Crystal	Symmetry	Case	Functional	Remark	E_g (paramagnetic, DMFT optics) [eV]
CrMoO3	R-3, #148	double counting: following, bands: r2scan, kelvin: 600, wavelength: 633	r2SCAN+DMFT at 600 K with no U on the anions	as a metal, which may be false	0.0